Simulation summary

crystal, space group, system, method, remark, result, expt.
Nb2GaC MAX phase, P63/mmc, -, r2SCAN, -, crystal density 7.690 g/cm^3; avg. NN distance r_NN 2.345 angstrom; cell length a 3.138 angstrom; lattice parameter c 13.55 angstrom; minimum distance from Ga to any other atom 2.823 angstrom, "density = 7.73 g/cm³ (theoretical density from lattice parameters), a = 3.13, c = 13.56 Å"
ordered Hf3In0.8Al0.2, P4/mmm, -, r2SCAN, -, R(450 nm) 54 %; R(550 nm) 58 %; R(633 nm) 65 %; R(650 nm) 65 %, -
SrCdMn2F8, Cmmm, -, r2SCAN+U shifted to the HSE06 gap, -, real part of the refractive index for E ∥ a at 589 nm 1.49; refractive index at 589 nm for light polarized along b 1.48; refractive index for 589 nm light polarised parallel to the c-axis 1.51, -
SiC, -, "Ca migration by the interstitial mechanism, 4H, charge +2", RPA+ on HSE06's orbitals, this method missed its lab check, E_mig (within the (0 0 1) plane) 2.85 eV, -